Calculated properties

formula & space group & system & method & mean αL (300–1200 K) from MD with a DFT-corrected interatomic potential [×10⁻⁶ K⁻¹] \\
\hline
AcVO4 & I41/amd & temperature: 1200 & PET-MAD corrected by r2SCAN, by classical dynamics & 3.4 \\